First-principles data

formula  space group  system  functional  result
AlInYLa  P4mm  -  r²SCAN  average Bader volume of La 25.9 Å3; average Bader volume of Y 18.1 Å3; average Bader volume of In 33.7 Å3; average Bader volume of Al 30.7 Å3
HfSrSi3O9  P-6c2  F substituting for O, 12l site at (0.09, 0.39, 0.12)  HSE  (-/+) CTL above the VBM 5.22 eV; (-/+) CTL below the CBM 1.33 eV
AuCu5  P2/m  -  r2SCAN+SOC  density of states N(E) averaged over approximately EF ± 0.4 eV 0.292 states/eV per atom
AlIr5  Cmmm  -  r²SCAN  aluminum electric field gradient (Vzz) 0.28 ×10²¹ V/m²; EFG asymmetry (Al) 0.17; magnitude of e²qQ/h at the Al site 0.989 MHz; highest zero-field quadrupole resonance frequency of the Al nuclei 0.295 MHz